| Compound | Symmetry | Case | Functional | Result |
|---|---|---|---|---|
| NbAcBa₂O₆ | Imm2 | - | r²SCAN | mass per unit volume 6.63 g/cm³; cohesive energy of the solid 6.29 eV per atom |
| Lu3ScPd4 | Im-3m | - | GGA-PBEsol | mass per unit volume 10.91 g/cm³; electronic density of states at the Fermi level N(EF) 0.56 per eV per atom |
| Ga₂Co₇Nb₄Ge₂ | Fmm2 | - | r²SCAN | mass per unit volume 8.81 g/cm³; cohesive energy of the solid 5.12 eV per atom; electronic density of states at the Fermi level N(EF) 0.145 per eV per atom |
| Hg2Ti5N4 | P-3m1 | - | r²SCAN | mass per unit volume 8.63 g/cm³; E_hull (compound itself excluded from the hull) 41 meV/atom; cohesive energy of the solid 5.41 eV per atom; electronic density of states at the Fermi level N(EF) 0.56 per eV per atom |
| ZrTa | P4/nmm | - | GGA-PBEsol | mass per unit volume 11.37 g/cm³; electronic density of states at the Fermi level N(EF) 1.33 per eV per atom |
| Mo₃Ca₂O₈ | R3m | - | r²SCAN | mass per unit volume 5.12 g/cm³; E_hull (compound itself excluded from the hull) 5 meV/atom; cohesive energy of the solid 5.91 eV per atom |
| CsLiCoF4 | F-43m | - | r²SCAN | mass per unit volume 2.98 g/cm³; E_hull (compound itself excluded from the hull) 118 meV/atom; cohesive energy of the solid 4.13 eV per atom |
| AlLiGe | P4/nmm | - | r²SCAN | mass per unit volume 3.234 g/cm³; ⟨dNN⟩ 2.614 Å; a 4.036 Å; length of lattice vector c 6.718 Å; average Li-site bond length (13 nearest neighbors) 3.139 Å |
| LaInSn2 | P4/mmm | - | r²SCAN | mass per unit volume 7.43 g/cm³; E_hull (compound itself excluded from the hull) -4 meV/atom; cohesive energy of the solid 3.81 eV per atom; electronic density of states at the Fermi level N(EF) 0.46 per eV per atom |
| BaCu3TeS2 | Ama2 | - | r²SCAN | mass per unit volume 5.62 g/cm³; E_hull (compound itself excluded from the hull) 37 meV/atom; cohesive energy of the solid 3.92 eV per atom; electronic density of states at the Fermi level N(EF) 0.45 per eV per atom |
| Sc2CoNi2Si5 | Ibam | - | r²SCAN | mass per unit volume 4.91 g/cm³; cohesive energy of the solid 5.27 eV per atom; electronic density of states at the Fermi level N(EF) 0.228 per eV per atom |
| K3PtAuC4 | P63mc | - | r²SCAN | mass per unit volume 3.89 g/cm³; E_hull (compound itself excluded from the hull) 169 meV/atom; cohesive energy of the solid 4.69 eV per atom |
| LuCuB4 | Cmmm | - | r²SCAN | mass per unit volume 8.15 g/cm³; cohesive energy of the solid 5.91 eV per atom; electronic density of states at the Fermi level N(EF) 0.368 per eV per atom |
| FeP₂O₆ | I4₁22 | - | r2SCAN+U | mass per unit volume 1.37 g/cm³ |
| CoFe₃Si₄ | R3 | no spin | r²SCAN | mass per unit volume 6.60 g/cm³; cohesive energy of the solid 4.97 eV per atom; electronic density of states at the Fermi level N(EF) 0.979 per eV per atom |
| AuBiBr₆ | P-1 | - | r2SCAN+rVV10 | mass per unit volume 5.95 g/cm³; cohesive energy of the solid 2.35 eV per atom |